Simulation summary

* WMoSi3C5 (No. 160): PBEsol+DMFT Sommerfeld coefficient 7.19 mJ/(mol K²)